tetragonal InBAs₂ in P4̄m2, No. 115 | PET-OMAD-S (machine-learned potential) | cell volume: 80.36 Å³ | number of atoms in the cell: 4 | volume per atom: 20.09 Å³
hexagonal BaAu in P6₃/mmc, No. 194 | DFT-PBE | unit-cell volume: 151.5 Å³ | number of atoms in the cell: 4 | volume per atom: 37.88 Å³
fluorite-type LuH₂ in Fm3̄m, No. 225 | MS2 | cell volume (Z = 4): 123.5 Å³
Ta3NbW3 in Amm2 | DFT-PBEsol (remark: doubtful: it relaxed to a cell whose proportions differ from the given one's by over 8%) | unit-cell volume (28 atoms): 465.7 Å³ | volume per atom: 16.63 Å³
cubic Cu₃Ni in Pm3̄m, No. 221 | CHGNet 0.3.0 (machine-learned potential) | volume of the unit cell (4 atoms): 45.89 Å³
rhombohedral Ba₂PtAl in R3m, No. 160 | DFT-HSE06 | cell volume (hexagonal axes): 467.1 Å³ | number of atoms in the cell: 12
hexagonal RuOsB₄ in P6̄m2, No. 187 | DFT-r2SCAN | volume of the unit cell (Z = 1): 53.88 Å³
rhombohedral Y₂Ir₅B₂ in R3̄m, No. 166 | DFT-r2SCAN | cell volume (hexagonal axes): 807.8 Å³ | number of formula units Z: 6
ZrAgInSn in Pmmm | DFT-PBEsol | unit-cell volume: 81.43 Å³ | number of formula units Z: 1 | volume per atom: 20.36 Å³
tetragonal HfPtBi in I4mm, No. 107 | DFT-PBE | unit-cell volume: 136.8 Å³ | number of formula units Z: 2
monoclinic MoNb₂Si₃Ge₃ in C2, No. 5 | SevenNet-l3i5 (machine-learned potential) | cell volume (18 atoms): 275.4 Å³ | volume per atom: 15.30 Å³
rhombohedral ordered Cd₀.₂₅Mg₀.₇₅O in R3̄m, No. 166 | DFT-HSE06 | cell volume (hexagonal axes): 245.0 Å³ | number of atoms in the cell: 24 | volume per atom: 10.21 Å³
tetragonal Ir₅Pt in P4/mmm, No. 123 | DFT-HSE06 | cell volume: 85.05 Å³ | number of atoms in the cell: 6
LiSbS2 in C2/c | DFT-r2SCAN | unit cell volume (16 atoms): 345.3 Å³
PtGe2 in Pnnm | DFT-HSE06 | cell volume: 105.1 Å³ | number of formula units Z: 2
hexagonal W₆CdSiSe₆ in P6̄, No. 174 | PET-OMAD-S (machine-learned potential) | cell volume (Z = 1): 264.6 Å³
Sc5Ga3 in Pbam | DFT-r2SCAN | cell volume V (Z = 2): 327.2 Å³ | volume per atom: 20.45 Å³
hexagonal YGaO3 in P63cm | r²SCAN+rVV10 | unit-cell volume: 367.2 Å³ | number of atoms in the cell: 30
tetragonal Ni₈BC₃ in P422, No. 89 | DFT-PBEsol | cell volume V (12 atoms): 101.0 Å³
cubic Mg₃Tm in Pm3̄m, No. 221 | MACE-MPA-0 (machine-learned potential) | cell volume (4 atoms): 99.65 Å³
rhombohedral BiFeO₃ in R3c, No. 161 | DFT-PBEsol (remark: not the ground state) | unit cell volume (hexagonal axes, 30 atoms): 344.8 Å³
Ba2La3Pd9P7 in P-6 | r²SCAN+rVV10 | volume of the unit cell (21 atoms): 400.3 Å³
Cu2Al in I4/mmm | DFT-r2SCAN | cell volume V (Z = 2): 73.80 Å³
NbMoSe2Te2 in P3m1 | rev-vdW-DF2 | unit-cell volume (6 atoms): 141.1 Å³ | volume per atom: 23.52 Å³